Compound  Symmetry  Theory  Reflectivity at 450 nm [%]  Reflectivity at 550 nm [%]  Reflectivity at 633 nm [%]  Reflectivity at 650 nm [%]
YIr6Ge3Si  P-6m2, #187  r²SCAN  45  47  50  50